Simulation summary

[DFT-r2SCAN] TaNb2VN4 (P3m1): unit cell volume (8 atoms) = 82.41 Å³
[DFT-PBE] NbMnBC (Pnma): unit cell volume (Z = 4) = 152.0 Å³
[DFT (LDA)] Rb2LiYBr6 elpasolite: unit cell volume = 1195 Å³, number of formula units Z = 4
[DFT-r2SCAN] half-Heusler HfCoSb (F-43m): unit cell volume = 219.1 Å³, number of atoms in the cell = 12
[PET-OMat-S (machine-learned potential)] Be2Mg3Se2Te3 (R3m): unit cell volume (hexagonal axes) = 805.4 Å³, number of formula units Z = 3
[r²SCAN+U+rVV10] CsLiCo2Si4O10F2 (C2/m): unit cell volume = 496.4 Å³, number of atoms in the cell = 40
[PBE+U] Mn4Nb2O9 (P-3c1): unit cell volume (Z = 2) = 365.4 Å³, volume per atom = 12.18 Å³
[DFT-PBE] Mg2As2O5 (C2/c): unit cell volume = 616.0 Å³, number of formula units Z = 4
[r²SCAN+rVV10] C6H9Cl3O (P21/c): unit cell volume = 861.8 Å³, number of formula units Z = 4, volume per atom = 11.34 Å³
[vdW-DF2] SrCaPd2P2 (Pmm2): unit cell volume = 136.6 Å³, number of formula units Z = 1
[PET-OMat-S (machine-learned potential)] SrAuZnSi2 (F222): unit cell volume = 393.3 Å³, number of formula units Z = 4
[rev-vdW-DF2] alpha-TiAu: unit cell volume (4 atoms) = 67.18 Å³
[DFT (LDA)] C23H11F5Te2S2 (P-1): unit cell volume = 969.8 Å³, number of formula units Z = 2, volume per atom = 11.28 Å³
[rev-vdW-DF2] MoP2 (Fd-3m): unit cell volume = 1131 Å³, number of atoms in the cell = 24
[r²SCAN+SOC] Nb6MoRh (Cmmm): unit cell volume (16 atoms) = 272.3 Å³
[DFT-HSE06] wurtzite ZnS (P63mc): unit cell volume (Z = 2) = 79.96 Å³
[DFT-HSE06] Al3Co2 (P-3m1): unit cell volume (5 atoms) = 65.80 Å³
[r²SCAN+rVV10] rock-salt LuBi: unit cell volume = 234.6 Å³, number of formula units Z = 4
[DFT-PBEsol] PbSnO3 (I4/m): unit cell volume = 680.6 Å³, number of formula units Z = 8
[rSCAN] Li3AlGa2O6 (C2/m): unit cell volume (24 atoms) = 191.9 Å³
[r²SCAN+D3(BJ)] WMoS3Se (Cm): unit cell volume = 223.0 Å³, number of formula units Z = 2
[PET-OMAD-S (machine-learned potential)] InB3P4 (I-42m): unit cell volume (Z = 2) = 228.9 Å³
[DFT-PBEsol] NpNi2 (Fd-3m): unit cell volume = 331.6 Å³, number of formula units Z = 8
[DFT-HSE06] AgCuTh2N2Se2 (Pccm): unit cell volume (Z = 2) = 305.0 Å³
[DFT-r2SCAN] K2CdGeSe3S (Cmm2): unit cell volume = 866.1 Å³, number of formula units Z = 4, volume per atom = 27.07 Å³
[DFT-PBEsol] TaTiW2 (Pmmm): unit cell volume (Z = 1) = 64.38 Å³, volume per atom = 16.09 Å³
[r²SCAN+rVV10] Y3FeTe (P21/m): unit cell volume (10 atoms) = 262.9 Å³
[DFT-r2SCAN] Li9Mn2N2Cl7 (Immm): unit cell volume = 623.2 Å³, number of atoms in the cell = 40
[DFT-r2SCAN] B1 ZrC: unit cell volume = 104.3 Å³, number of formula units Z = 4
[DFT-r2SCAN] Na2Ge2O5 (P4/nmm): unit cell volume = 216.9 Å³, number of formula units Z = 2
[DFT-r2SCAN] ScPt4Al3 (R-3m): unit cell volume (hexagonal axes, 24 atoms) = 375.6 Å³
[r²SCAN+rVV10] C15H10Cl3HgN3O (P-1): unit cell volume (66 atoms) = 751.7 Å³